r²SCAN+rVV10 shifted to the HSE06 gap run on HfAg2K2Te4 (No. 21) finished: refractive index at 589 nm (along a) = 2.83, refractive index at 589 nm (along b) = 2.90, refractive index at 589 nm (along c) = 2.77
r²SCAN shifted to the HSE06 gap run on K2Zn3Se4O12 (No. 15) finished: refractive index at 589 nm (at 30° from a) = 1.70, refractive index at 589 nm (at 27° from c) = 1.80, refractive index at 589 nm (along b) = 1.81
r²SCAN+rVV10 shifted to the HSE06 gap run on MgLiKCl4 (No. 11) finished: refractive index at 589 nm (along b) = 1.62, refractive index at 589 nm (at 17° from c) = 1.63, refractive index at 589 nm (at 29° from a) = 1.64
r²SCAN+U shifted to the HSE06 gap run on AcNiRuO6 (P312) finished: refractive index at 589 nm (across c) = 2.92, refractive index at 589 nm (along c) = 2.75
r²SCAN shifted to the HSE06 gap run on PuLi2F6 (No. 162) finished: refractive index at 589 nm (across c) = 1.54, refractive index at 589 nm (along c) = 1.58
r²SCAN shifted to the HSE06 gap+SOC run on KFr3Po2 (No. 115) finished: refractive index at 589 nm (across c) = 2.38, refractive index at 589 nm (along c) = 2.39
r²SCAN shifted to the HSE06 gap run on GaCs3Ge2O7 (No. 15) finished: refractive index at 589 nm (at 4° from c) = 1.68, refractive index at 589 nm (along b) = 1.69, refractive index at 589 nm (nearly perpendicular to the bc plane) = 1.70
r²SCAN shifted to the HSE06 gap run on Rb2B2P2O9 (No. 2) finished: refractive index at 589 nm (at 16° from a) = 1.57, refractive index at 589 nm (nearly perpendicular to the ab plane) = 1.59, refractive index at 589 nm (at 34° from b) = 1.59
r²SCAN shifted to the HSE06 gap run on IrCuAcO5 (No. 2) finished: refractive index at 589 nm (at 27° from a) = 2.46, refractive index at 589 nm (nearly perpendicular to the ac plane) = 3.16, refractive index at 589 nm (at 31° from c) = 3.70
r²SCAN+U shifted to the HSE06 gap run on MnCsO2 (No. 15) finished: refractive index at 589 nm (along b) = 1.64, refractive index at 589 nm (perpendicular to the bc plane) = 1.81, refractive index at 589 nm (along c) = 1.93
r²SCAN+rVV10 shifted to the HSE06 gap run on MgCu2GeTe4 (No. 121) finished: refractive index at 589 nm (across c) = 2.85, refractive index at 589 nm (along c) = 2.90
r²SCAN+rVV10 shifted to the HSE06 gap run on CdBiTlCl6 (No. 163) finished: refractive index at 589 nm (across c) = 2.02, refractive index at 589 nm (along c) = 2.00